Computed values

VP4O12 (space group C2/c) by r2SCAN+U → mean Bader basin volume (V) 6.9 Å³, mean Bader basin volume (P) 2.9 Å³, mean Bader basin volume (O) 16.2 Å³
AgHoSe2 (space group P2_12_12_1) by DFT-r2SCAN → mean Bader basin volume (Ag) 21.6 Å³, mean Bader basin volume (Ho) 15.9 Å³, mean Bader basin volume (Se) 30.4 Å³
Al3Cu2NiTiHf2 (space group Amm2) by DFT-r2SCAN → mean Bader basin volume (Hf) 14.7 Å³, mean Bader basin volume (Ti) 11.3 Å³, mean Bader basin volume (Ni) 24.5 Å³, mean Bader basin volume (Cu) 22.2 Å³, mean Bader basin volume (Al) 9.6 Å³
Y5Rh4Pt (space group P4/mmm) by DFT-r2SCAN → mean Bader basin volume (Y) 14.5 Å³, mean Bader basin volume (Rh) 25.6 Å³, mean Bader basin volume (Pt) 27.1 Å³
ZnV2O10P2 (space group Fdd2) by r2SCAN+U → mean Bader basin volume (Zn) 10.6 Å³, mean Bader basin volume (V) 7.1 Å³, mean Bader basin volume (P) 2.7 Å³, mean Bader basin volume (O) 12.7 Å³
C14H15N5O6 (space group Pc) by r2SCAN+rVV10 → mean Bader basin volume (C) 9.2 Å³, mean Bader basin volume (H) 5.4 Å³, mean Bader basin volume (O) 17.0 Å³, mean Bader basin volume (N) 12.1 Å³
Ca2FeO4 (space group Pbam) by r2SCAN+U → mean Bader basin volume (Ca) 11.3 Å³, mean Bader basin volume (Fe) 7.5 Å³, mean Bader basin volume (O) 13.4 Å³
Pd2BiLiO4 (space group P4/nmm) by DFT-r2SCAN → mean Bader basin volume (Li) 2.9 Å³, mean Bader basin volume (Bi) 19.5 Å³, mean Bader basin volume (Pd) 16.3 Å³, mean Bader basin volume (O) 12.3 Å³
Ti2VP3O12 (space group R-3c) by r2SCAN+U → mean Bader basin volume (Ti) 7.3 Å³, mean Bader basin volume (V) 12.0 Å³, mean Bader basin volume (P) 2.8 Å³, mean Bader basin volume (O) 15.3 Å³
InPt2Ba (space group R-3m) by DFT-r2SCAN → mean Bader basin volume (Ba) 28.0 Å³, mean Bader basin volume (Pt) 27.3 Å³, mean Bader basin volume (In) 21.0 Å³
V3NbMn2O12 (space group P1) by r2SCAN+U → mean Bader basin volume (Mn) 10.1 Å³, mean Bader basin volume (Nb) 9.5 Å³, mean Bader basin volume (V) 6.6 Å³, mean Bader basin volume (O) 13.3 Å³
La7Ga3N2 (space group Cmmm) by DFT-r2SCAN → mean Bader basin volume (La) 25.0 Å³, mean Bader basin volume (Ga) 37.0 Å³, mean Bader basin volume (N) 14.2 Å³
MoRhPt2 (space group Pmm2) by DFT-r2SCAN → mean Bader basin volume (Mo) 12.6 Å³, mean Bader basin volume (Rh) 14.3 Å³, mean Bader basin volume (Pt) 16.2 Å³
PaBa3Li2O6 (space group P-3m1) by DFT-r2SCAN → mean Bader basin volume (Li) 3.8 Å³, mean Bader basin volume (Ba) 32.4 Å³, mean Bader basin volume (Pa) 14.8 Å³, mean Bader basin volume (O) 17.8 Å³
Hf2BaF11 (space group Ibam) by DFT-r2SCAN → mean Bader basin volume (Ba) 24.4 Å³, mean Bader basin volume (Hf) 9.7 Å³, mean Bader basin volume (F) 15.8 Å³
MgRh4Ir (space group C2/m) by DFT-r2SCAN → mean Bader basin volume (Mg) 5.1 Å³, mean Bader basin volume (Rh) 16.1 Å³, mean Bader basin volume (Ir) 15.3 Å³
FeV2B2 (space group Immm) by DFT-r2SCAN → mean Bader basin volume (V) 8.9 Å³, mean Bader basin volume (Fe) 10.9 Å³, mean Bader basin volume (B) 9.1 Å³
Sc5CSe4 (space group I4/mmm) by DFT-r2SCAN → mean Bader basin volume (Sc) 11.2 Å³, mean Bader basin volume (C) 21.3 Å³, mean Bader basin volume (Se) 28.5 Å³
PtMoZr2 (space group P4/mmm) by DFT-r2SCAN → mean Bader basin volume (Zr) 14.0 Å³, mean Bader basin volume (Mo) 21.6 Å³, mean Bader basin volume (Pt) 24.2 Å³
GdNa3Br3Cl3 (space group R3) by r2SCAN+rVV10 → mean Bader basin volume (Na) 9.4 Å³, mean Bader basin volume (Gd) 16.7 Å³, mean Bader basin volume (Br) 40.9 Å³, mean Bader basin volume (Cl) 35.8 Å³
AgF3 (space group Im-3) by DFT-r2SCAN → mean Bader basin volume (Ag) 12.2 Å³, mean Bader basin volume (F) 15.4 Å³
RuCo2Sc8 (space group C2/m) by DFT-r2SCAN → mean Bader basin volume (Sc) 14.4 Å³, mean Bader basin volume (Co) 32.6 Å³, mean Bader basin volume (Ru) 40.2 Å³
AuPdNi2Sc4 (space group R-3m) by DFT-r2SCAN → mean Bader basin volume (Sc) 10.9 Å³, mean Bader basin volume (Ni) 20.7 Å³, mean Bader basin volume (Pd) 25.0 Å³, mean Bader basin volume (Au) 27.8 Å³
TiHfAmSrO6 (space group F-43m) by r2SCAN+U → mean Bader basin volume (Sr) 16.3 Å³, mean Bader basin volume (Am) 19.7 Å³, mean Bader basin volume (Hf) 9.4 Å³, mean Bader basin volume (Ti) 6.7 Å³, mean Bader basin volume (O) 12.9 Å³